When GaSi64 (P-43m) is calculated with DFT (r2SCAN), the stiffness matrix element C11 is 152 GPa, the stiffness matrix element C12 is 67.2 GPa and the stiffness matrix element C44 is 66.0 GPa.

When La4SiBi2 (I-42d) is calculated with r²SCAN+rVV10, the stiffness matrix element C11 is 109 GPa, the stiffness matrix element C12 is 35.2 GPa, the stiffness matrix element C13 is 20.1 GPa, the stiffness matrix element C33 is 85.9 GPa, the stiffness matrix element C44 is 21.9 GPa and the stiffness matrix element C66 is 28.0 GPa.

When Sr2Ni3CuGe4 (P-4m2) is calculated with DFT (r2SCAN), the stiffness matrix element C11 is 166 GPa, the stiffness matrix element C12 is 40.4 GPa, the stiffness matrix element C13 is 70.9 GPa, the stiffness matrix element C33 is 132 GPa, the stiffness matrix element C44 is 53.7 GPa and the stiffness matrix element C66 is 31.2 GPa.

When Y5CoSb2 (Pnma) is calculated with r²SCAN+rVV10, the stiffness matrix element C44 is 55.0 GPa, the stiffness matrix element C55 is 32.9 GPa and the stiffness matrix element C66 is 51.4 GPa.